| Compound | Space group | Method | Result |
|---|---|---|---|
| TaMo₇ | Im-3m | LDA | volume of the conventional unit cell 243.9 Å³; number of formula units Z 2 |
| In₂AlGaS₂Te₂ | C2 | PBE | unit-cell volume (16 atoms) 479.6 Å³ |